crystal	space group	theory	remark	result
a-Hf$_{0.53}$Lu$_{0.47}$O$_{1.77}$	-	r2SCAN+rVV10	a learned potential made the glass	optical relative permittivity ε$_{opt}$ 4.10; static relative permittivity 18.1
orthorhombic WNi$_{6}$Sb	Pmm2, no. 25	r2SCAN	metallic, and in good metals electrons carry most of the heat	ratio of bulk modulus to shear modulus 2.81; speed of sound (longitudinal) 5.41 km s⁻¹; sound velocity v$_{T}$ (shear mode) 2.66 km s⁻¹; average sound speed v$_{avg}$ 2.99 km s⁻¹; Debye temperature θ$_{D}$ 388 K; minimum lattice thermal conductivity 1.1 W m-1 K-1